Simulation summary

Compound; Symmetry; System; Theory; Remark; Result
BaSr4Au2; P21/m; -; r²SCAN; -; calculated band gap with spin-orbit coupling 0.00 eV
Pt4Ni5; -; thin (100)-oriented layer, approx. thickness: 8 Å, orientation: {110} (parent cubic basis), substitution: Fe for outermost Ni; HSE; -; calculated band gap 0.00 eV
ordered InP0.5As0.5; P3m1; -2.4% isotropic strain within the (0001) plane; HSE; -; calculated band gap 0.61 eV
Zr6CoRh; I4/mmm; -; r2SCAN with spin–orbit coupling; -; spin magnetisation 0.10 T
GeO; Pca2_1; electron transport; HSE06 with spin–orbit coupling; -; "Seebeck coefficient at 600 K (doping 1e+18 per cm³) -715 μV/K; Seebeck coefficient at 600 K (doping 1e+19 per cm³) -517 μV/K; Seebeck coefficient at 600 K (doping 1e+20 per cm³) -323 μV/K; Seebeck coefficient at 600 K (doping 1e+21 per cm³) -152 μV/K"
Sc4GaSnN2; P-6m2; -; r²SCAN; -; "elastic constant (C11) 230 GPa; elastic constant (C12) 64.9 GPa; elastic constant (C13) 59.9 GPa; elastic constant (C33) 230 GPa; elastic constant (C44) 79.0 GPa"
PdCrS2; P6_3/mmc; -; r²SCAN; -; "log moment slope with log volume 1.81; hydrostatic bulk modulus 73.6 GPa"
amorphous Ge20Te45S35; -; -; r2SCAN+rVV10; "a learned potential made the glass; the alloy has partly unmixed; this method failed its lab check; its conductivities tend to be low"; "Allen-Feldman thermal conductivity (100 K) 0.121 W/(m K); Allen-Feldman thermal conductivity (150 K) 0.129 W/(m K); Allen-Feldman thermal conductivity (200 K) 0.132 W/(m K); Allen-Feldman thermal conductivity (250 K) 0.134 W/(m K); Allen-Feldman thermal conductivity (400 K) 0.137 W/(m K); Allen-Feldman thermal conductivity (500 K) 0.138 W/(m K)"
Rh8InSb2; Immm; -; r²SCAN; -; "mean Bader basin volume (Rh) 16.2 Å³; mean Bader basin volume (In) 13.5 Å³; mean Bader basin volume (Sb) 16.9 Å³"
In8GaBi2; C2/m; -; r²SCAN; -; "quadrupole coupling size (Bi) 148 MHz; highest NQR line (Bi) 22.8 MHz"
GaS2; P-1; -; r2SCAN+rVV10; -; "hole density of states mass 5.0 m_e; effective density of valence states at 300 K 2.8e+20 per cm³; distance to the next valence band 1.55 eV"
La7Zn; Fm-3m; -; r²SCAN; metallic, and in good metals electrons carry most of the heat; "bulk over shear modulus 1.67; longitudinal sound speed 2.75 km/s; transverse sound speed 1.59 km/s; mean sound speed 1.76 km/s; Debye temperature 164 K; minimum lattice thermal conductivity 0.32 W/(m K)"
BaCaZnTe3; Cmcm; electrons; HSE06 with spin–orbit coupling; -; "highest power factor over relaxation time (with a coefficient of at least 100 microvolt per K, 300 K) 3.3 ×10¹⁰ W/(m K² s); highest power factor over relaxation time (with a coefficient of at least 100 microvolt per K, 600 K) 9.6 ×10¹⁰ W/(m K² s); highest power factor over relaxation time (with a coefficient of at least 100 microvolt per K, 900 K) 22 ×10¹⁰ W/(m K² s)"
Y4NiTe2Se; P2/m; -; r2SCAN+rVV10; -; states at Fermi level with spin-orbit coupling 0.51 per eV per atom
Sr2MoO4; Pbca; -; r2SCAN+U; -; "elastic constant (C11) 168 GPa; elastic constant (C12) 75.6 GPa; elastic constant (C13) 128 GPa; elastic constant (C22) 240 GPa; elastic constant (C23) 97.3 GPa; elastic constant (C33) 179 GPa"
K2Ti2O5; C2/m; -; r²SCAN; -; "shear modulus 33.2 GPa; Young's modulus 85.9 GPa; Poisson ratio 0.29; density 3.01 g/cm³; hydrostatic bulk modulus 62.8 GPa; universal anisotropy index 0.87"
Pt3Mn on amorphous ZrO2; -; -; r2SCAN with HSE06 band edges; "a learned potential made the glass; doubtful"; hole barrier 2.957 eV
RbLiMgSe2; I-4m2; -; GGA-PBEsol; -; lowest optical phonon at the zone centre (negative if imaginary) 54.12 cm⁻¹
Ir4In3Pb3; P2/c; m/n superlattice, m = 2, n = 2; GGA-PBEsol; -; "density of states within about 0.4 eV of the Fermi level 0.453 states/eV per atom; shear modulus (Hill average) 35.74 GPa; Young's modulus (Hill average) 98.36 GPa; Poisson's ratio (Hill average) 0.376; longitudinal speed of sound in a polycrystal 3.570 km/s; transverse speed of sound in a polycrystal 1.592 km/s"
tetragonal Ga2Te5 (121)/cubic GaAs (100), fit 4; -; -; r2SCAN+rVV10; -; shortest distance across 2.41 Å
Sr6RhPt2; P-31m; -; r²SCAN; -; resistivity times mean free path along worst axis 38.1 ×10⁻¹⁶ Ω m²
alpha-GeTe; R3m; Te(Ge) defect; r2SCAN+rVV10 with HSE06 band edges; further charges may be stable; "zero phonon line (electron capture at charge +1) 0.52 eV; relaxation energy (electron capture at charge +1) 0.17 eV; mean phonon energy (electron capture at charge +1) 15 meV; lower bound on the Huang Rhys factor (electron capture at charge +1) 11.1; classical barrier to nonradiative capture (electron capture at charge +1) 0.17 eV; emission peak if radiative (electron capture at charge +1) 0.35 eV"
Cu2HfTe3; C2/m; -; HSE06 with spin–orbit coupling; -; "undoped conductivity over relaxation time (third, 300 K) 0.00029 ×10¹⁸ per Ω m s; undoped conductivity over relaxation time (third, 600 K) 0.039 ×10¹⁸ per Ω m s; undoped conductivity over relaxation time (third, 900 K) 0.24 ×10¹⁸ per Ω m s"
SmThPo6; Amm2; -; r2SCAN+D4; -; exfoliation energy 18.7 meV/Å²